DFT results

compound	symmetry	functional	result
3C-silver	-	PBE	volume of the unit cell (4 atoms) 71.32 Å³
GaZnInO4	R3m	r2SCAN	conventional cell volume (hexagonal axes, 21 atoms) 244.5 Å³
TlTi5S8	C2/m	PET-OMAD-S (machine-learned potential)	unit cell volume (Z = 2) 498.9 Å³
ZnPS3	C2/m	rVV10	unit cell volume 408.9 Å³; number of formula units Z 4; volume per atom 20.44 Å³
Gd4Si3O12	R3	HSE06	unit cell volume (hexagonal axes, 114 atoms) 1479 Å³
Li3PS2Se2	Fmm2	PBE	unit cell volume 691.4 Å³; number of formula units Z 4
Cd2Zn2PSeSBr	Pc	r2SCAN	volume of the conventional unit cell 399.4 Å³; number of atoms in the cell 16
NaEuMo2O8	P-3m1	r2SCAN	cell volume (Z = 1) 205.3 Å³
Ta2WCN2	P3m1	SevenNet-l3i5 (machine-learned potential)	unit cell volume 64.76 Å³; number of formula units Z 1
TaSiC2	P3m1	PET-OMAD-S (machine-learned potential)	volume of the conventional unit cell (Z = 2) 97.44 Å³
Al4Se5S	Cm	r2SCAN	volume of the conventional unit cell (20 atoms) 496.6 Å³
Ge2BC2	I4/mmm	PET-MAD-S 1.6 (machine-learned potential)	volume of the conventional unit cell 121.4 Å³; number of formula units Z 2